We ran r2SCAN+rVV10 on the 121Sb Mössbauer spectrum of Ba2Pd5Sb4 (Fmmm) and found that its isomer shift (IS) at the Sb site relative to InSb is 0.86 mm/s, its signed quadrupole coupling constant (QCC) of Sb is -4.39 mm/s, its electric field gradient V_zz at Sb is 10.0 ×10²¹ V/m² and its asymmetry parameter η of the Sb EFG tensor is 0.90.
When the 121Sb Mössbauer parameters of Ag₄SbSe₅ (I4/m) is calculated with r²SCAN, the isomer shift (IS) at the Sb site relative to InSb is -3.93 mm/s, the signed quadrupole coupling constant (QCC) of Sb is -2.16 mm/s, the electric field gradient V_zz at Sb is 4.94 ×10²¹ V/m² and the asymmetry parameter η of the Sb EFG tensor is 0.00.
When the 121Sb Mössbauer spectrum of Y4GaSbTe2 (P2/m) is calculated with r2SCAN+rVV10, the isomer shift (IS) at the Sb site relative to InSb is 1.57 mm/s, the signed quadrupole coupling constant (QCC) of Sb is -0.90 mm/s, the electric field gradient V_zz at Sb is 2.06 ×10²¹ V/m² and the asymmetry parameter η of the Sb EFG tensor is 0.01.
When the 121Sb Mössbauer parameters of Nb₂MoSb (Ama2) is calculated with r²SCAN, the isomer shift (IS) at the Sb site relative to InSb is 3.51 mm/s, the signed quadrupole coupling constant (QCC) of Sb is 1.16 mm/s, the electric field gradient V_zz at Sb is -2.64 ×10²¹ V/m² and the asymmetry parameter η of the Sb EFG tensor is 0.35.
We ran r²SCAN on the 121Sb Mössbauer spectrum of Zn7Sb2O12 (C2/c) and found that its isomer shift (IS) at the Sb site relative to InSb is 7.48 mm/s, its signed quadrupole coupling constant (QCC) of Sb is 2.60 mm/s, its electric field gradient V_zz at Sb is -5.93 ×10²¹ V/m² and its asymmetry parameter η of the Sb EFG tensor is 0.28.
When the 121Sb Mössbauer spectrum of BaAg2SbAs (P4/nmm) is calculated with r2SCAN+rVV10, the isomer shift (IS) at the Sb site relative to InSb is 0.85 mm/s, the signed quadrupole coupling constant (QCC) of Sb is -1.67 mm/s, the electric field gradient V_zz at Sb is 3.81 ×10²¹ V/m² and the asymmetry parameter η of the Sb EFG tensor is 0.00.
When the 121Sb Mössbauer parameters of Au₃Sn₂Sb₂ (C2/m) is calculated with r2SCAN+rVV10, the isomer shift (IS) at the Sb site relative to InSb is -1.69 mm/s, the signed quadrupole coupling constant (QCC) of Sb is -4.25 mm/s, the electric field gradient V_zz at Sb is 9.70 ×10²¹ V/m² and the asymmetry parameter η of the Sb EFG tensor is 0.49.
When the 121Sb Mössbauer parameters of Ta₃SbS₈ (P6₃mc) is calculated with r²SCAN, the isomer shift (IS) at the Sb site relative to InSb is -6.71 mm/s, the signed quadrupole coupling constant (QCC) of Sb is 1.40 mm/s, the electric field gradient V_zz at Sb is -3.20 ×10²¹ V/m² and the asymmetry parameter η of the Sb EFG tensor is 0.00.
We ran r2SCAN+rVV10 on the 121Sb Mössbauer parameters of Au₂InSbSe₄ (P1) and found that its isomer shift (IS) at the Sb site relative to InSb is -6.11 mm/s, its signed quadrupole coupling constant (QCC) of Sb is 5.32 mm/s, its electric field gradient V_zz at Sb is -12.1 ×10²¹ V/m² and its asymmetry parameter η of the Sb EFG tensor is 0.03.
We ran r2SCAN+rVV10 on the 121Sb Mössbauer parameters of Y₇SbSe₅ (Cmcm) and found that its isomer shift (IS) at the Sb site relative to InSb is 1.71 mm/s, its signed quadrupole coupling constant (QCC) of Sb is 5.21 mm/s, its electric field gradient V_zz at Sb is -11.9 ×10²¹ V/m² and its asymmetry parameter η of the Sb EFG tensor is 0.96.
When the 121Sb Mössbauer parameters of LiSrSb (Pnma) is calculated with r2SCAN+rVV10, the isomer shift (IS) at the Sb site relative to InSb is 1.75 mm/s, the signed quadrupole coupling constant (QCC) of Sb is -1.84 mm/s, the electric field gradient V_zz at Sb is 4.20 ×10²¹ V/m² and the asymmetry parameter η of the Sb EFG tensor is 0.32.
When the 121Sb Mössbauer spectrum of CaAgSb (Pnma) is calculated with r²SCAN, the isomer shift (IS) at the Sb site relative to InSb is 1.50 mm/s, the signed quadrupole coupling constant (QCC) of Sb is -6.90 mm/s, the electric field gradient V_zz at Sb is 15.7 ×10²¹ V/m² and the asymmetry parameter η of the Sb EFG tensor is 0.62.
When the 121Sb Mössbauer parameters of Er₃Cu₃Sb₄ (I4̄3d) is calculated with r²SCAN, the isomer shift (IS) at the Sb site relative to InSb is 1.26 mm/s, the signed quadrupole coupling constant (QCC) of Sb is 7.25 mm/s, the electric field gradient V_zz at Sb is -16.5 ×10²¹ V/m² and the asymmetry parameter η of the Sb EFG tensor is 0.00.
We ran r²SCAN on the 121Sb Mössbauer parameters of BiRhSbO₆ (P3̄1c) and found that its isomer shift (IS) at the Sb site relative to InSb is 6.74 mm/s, its signed quadrupole coupling constant (QCC) of Sb is -2.14 mm/s, its electric field gradient V_zz at Sb is 4.89 ×10²¹ V/m² and its asymmetry parameter η of the Sb EFG tensor is 0.00.
We ran r²SCAN on the 121Sb Mössbauer parameters of Sc₁₀Ge₃Sb₃ (P6̄2m) and found that its isomer shift (IS) at the Sb site relative to InSb is 1.72 mm/s, its signed quadrupole coupling constant (QCC) of Sb is -4.60 mm/s, its electric field gradient V_zz at Sb is 10.5 ×10²¹ V/m² and its asymmetry parameter η of the Sb EFG tensor is 0.09.
When the 121Sb Mössbauer parameters of CuGeSbO₅ (C2/c) is calculated with r²SCAN, the isomer shift (IS) at the Sb site relative to InSb is 7.47 mm/s, the signed quadrupole coupling constant (QCC) of Sb is -3.51 mm/s, the electric field gradient V_zz at Sb is 8.01 ×10²¹ V/m² and the asymmetry parameter η of the Sb EFG tensor is 0.47.